DFT results

Crystal & Symmetry & Functional & Remark & Total magnetic moment [μB per formula unit] \\
\hline
Ta-Re-Al compound Ta3Re4Al & I4/mmm, no. 139 & r2SCAN & - & 0.00 \\
aluminum silicide (Al3Si2) & Pmma, no. 51 & r2SCAN & - & 0.00 \\
scandium chromium iridium oxide (Sc2CrIrO8) & Cmmm, no. 65 & r2SCAN & - & 0.00 \\
cubic zirconium(IV) molybdate & P2_13, no. 198 & r2SCAN+U & - & 0.00 \\
cesium aluminum titanium oxide (CsAlTi2O6) & C2/m, no. 12 & r2SCAN+rVV10 & - & 0.00 \\
CuCoAlO4 & P4122 & r2SCAN+U & - & 0.00 \\
francium lithium gadolinium iodide (Fr2LiGdI6) & Fm-3m, no. 225 & r2SCAN+rVV10 & - & 7.0 \\
Tm-Au-Bi compound Tm3Au3Bi4 & I-43d, no. 220 & r2SCAN & 4f moments left out & 0.00 \\
scandium aluminum silicide (Sc2AlSi2) & P4/mbm, no. 127 & r2SCAN+rVV10 & - & 0.00 \\
W-Fe-Al compound WFe2Al & Fm-3m, no. 225 & PBEsol & other calculations of this phase find no net moment & 0.87 \\
LiBO2 (lithium metaborate) & Pna2_1, no. 33 & r2SCAN & - & 0.00 \\
Ho-Rh compound HoRh & Pm-3m, no. 221 & rVV10 & 4f moments left out & 0.00 \\
Cu3Au-type Ni3Mn & - & PBEsol & - & 4.64 \\
OsSbTe & P2_1/c, no. 14 & r2SCAN+rVV10 & - & 0.00 \\
Ti-Co-Al compound TiCo4Al3 & I4/mmm, no. 139 & PBEsol+SOC & other calculations of this phase find no net moment & 0.95 \\
vanadium copper telluride (V4CuTe8) & F-43m, no. 216 & MS-PBEl & - & 6.91 \\
cesium lanthanum titanium oxide (Cs2La2Ti3O10) & C2/c, no. 15 & r2SCAN+U+rVV10 & - & 0.00 \\
Fe2OsSi & F-43m & r2SCAN & - & 5.26 \\
orthorhombic perovskite SrNbO3 & - & r2SCAN+rVV10 & - & 0.00 \\
Ta6C2N & P-31m & r2SCAN & - & 0.00 \\
Hf2TiCrN4 & P2/m & PBEsol & - & 0.00 \\
AgInSiSe4 & I-4, no. 82 & r2SCAN+rVV10 & - & 0.00 \\
Cs4PtAu3 & C2/m & r2SCAN+rVV10 & - & 0.00 \\
C15 ZrFe2 & Fd-3m, no. 227 & r2SCAN & - & 3.56 \\